GaSmTe₂ (R3̄m) / r2SCAN+rVV10 (remark: 4f moments left out) / magnetic moment: 0.00 μB/atom
Ge, O-F pair (Oᵢ–Fᵢ) / r2SCAN / (-/+) CTL above the VBM: -0.02 eV
BiBaO₂I (I4mm) / PBEsol / bulk elastic modulus: 41 GPa
Ir₂RuW (Cmcm) / r2SCAN / bulk elastic modulus: 371 GPa
SnZn₂ (Cmcm), tin-119 Mössbauer spectra / r2SCAN / δIS (Sn, rel. to CaSnO₃ or SnO₂): 2.54 mm/s / ΔEQ(Sn): 0.64 mm/s / main component Vzz of the EFG tensor at Sn: -7.49 ×10²¹ V/m² / Sn quadrupolar asymmetry parameter ηQ: 0.46
YPt5As (P4/mmm) / r2SCAN / elongation of the Wulff shape: 1 / flatness of the equilibrium crystal shape: 1.52 / fractional area of the dominant set of symmetry-equivalent faces on the Wulff polyhedron: 42.5 % / weighted surface energy γ̄ (Wulff shape): 1.38 J m⁻² / formation energy E_f of 5 nm NPs: -0.583 eV atom⁻¹ / sphericity (Wulff construction): 0.92
NpCs₆O₆ (R3̄) / HSE06 / calculated smallest direct gap: 3.59 eV
Cm₅Nb₂O₁₂ (C2/m) / r2SCAN / convex hull distance ΔE_hull: 1 meV/atom / cohesive energy: 6.84 eV atom⁻¹ / density: 9.69 g cm⁻³ / total magnetization: 0.00 μB per formula unit / formation energy with SOC: -3.355 eV atom⁻¹
Hg2Be2S3Te (Cm) / r2SCAN / median optical transition energy E_med: 5.301 eV
VTiC₂ (P6₃/mmc) / r2SCAN / colour parameter L*: 79 / colour parameter a*: 1 / CIE 1976 b* coordinate: 10 / colour coordinate C* (CIELAB): 10
6H-perovskite MgBa₃Sb₂O₉, substitutional Li impurity at the Mg site (LiMg) / DD-RSH-CAM (remark: further charges may be stable) / (0/+) CTL above the VBM: 1.16 eV / (0/+) CTL below the CBM: 5.29 eV / (-/0) CTL above the VBM: 1.67 eV / (-/0) CTL below the CBM: 4.78 eV
Cr₃Mn₂Co₃O₁₆ (Cm) / r2SCAN+U shifted to the HSE06 gap / refractive index n (λ → ∞): 2.75 / electronic part of the relative permittivity (εel): 7.55 / 589 nm refractive index: 3.20 / long-wavelength Δn: 0.211 / double refraction for 589 nm light: 0.323 / direct absorption onset at α = 1 μm⁻¹: 2.10 eV
Ru₃CrTa₄ (P4/mmm) / r2SCAN / avg. Im ε_inter for λ from 800 to 2500 nm: 35
CrCu₁₃Ge₃S₁₆ (P4̄3n) / r2SCAN / shear modulus: 36 GPa / Young's modulus (Y): 95 GPa
Y3ScO6 (R-3), Mg on Y's site / r2SCAN with HSE06 band edges (remark: further charges may be stable) / ZPL energy for electron capture by the 0 charge state: 4.95 eV / Franck–Condon shift for electron capture at charge 0: 1.10 eV / average phonon energy ⟨ħω⟩ for electron trapping at a defect of charge 0: 52 meV / Huang–Rhys factor S (lower bound, electron capture, q = 0): 20.9 / configuration-coordinate crossing-point barrier for electron capture by the 0 charge state: 3.39 eV / photoluminescence peak energy for radiative recombination of a conduction-band electron with the defect in charge state 0: 3.86 eV
tetragonal Ba₂Nb₅O₉ (001)/zinc-blende AlSb (100), fit 2 / r2SCAN+rVV10 with HSE06 band edges (remark: this method failed a lab check: a barrier's change between two metals on one substrate) / Schottky barrier height for electrons: 1.11 eV / Schottky barrier height for holes: 0.446 eV
Ni5O8 (R-3m) / r2SCAN+U / magnetic moment: 0.00 μB/atom
PaNaF₅ (C2/c) / r2SCAN / cell volume per atom: 17.6 Å³ per atom
Ni₄Ti₃Ge₄ (Immm), under biaxial strain of -1% in the (001) plane / PBEsol / cell volume per atom: 13.4 Å³ per atom
Au3ScO6 (P-1) / r2SCAN + spin-orbit coupling (remark: The undoped crystal's own electrons and holes change the coefficient by 10 μV/K or more up to 10¹⁸ per cm³ at 900 K, and the second set's often at heavier doping and lower temperature too. Those values hang on the gap, and on giving electrons and holes the same relaxation time. r2SCAN usually makes a gap too narrow. HSE06 gives these bands a gap of 2.52 eV) / intrinsic thermopower at 600 K with a scattering rate proportional to the density of states: 402 μV K⁻¹ / intrinsic thermopower at 900 K with a scattering rate proportional to the density of states: 60 μV K⁻¹
C₁₆H₁₃NO₃ (P1̄) / r2SCAN+rVV10 / me*: 5.00 m_0
C8H5Cl2NO2S4 (P-1) / r2SCAN+rVV10 / average partial charge on carbon by Bader partitioning: 0.39 e / average partial charge on hydrogen by Bader partitioning: 0.02 e / average partial charge on oxygen by Bader partitioning: -1.20 e / average partial charge on nitrogen by Bader partitioning: -1.22 e / average partial charge on sulfur by Bader partitioning: 0.16 e / average partial charge on chlorine by Bader partitioning: -0.12 e
Al₃Mo (C2/m), conduction-band electrons / HSE06 + spin-orbit coupling / thermopower at 300 K for a doping level of 1e+18 cm⁻³: -153 μV K⁻¹ / thermopower at 300 K for a doping level of 1e+19 cm⁻³: -159 μV K⁻¹ / thermopower at 300 K for a doping level of 1e+20 cm⁻³: -49 μV K⁻¹
CdLiSb (F4̄3m) / r2SCAN+rVV10 / average partial charge on lithium by Bader partitioning: 0.88 e / average partial charge on cadmium by Bader partitioning: 0.28 e / average partial charge on antimony by Bader partitioning: -1.16 e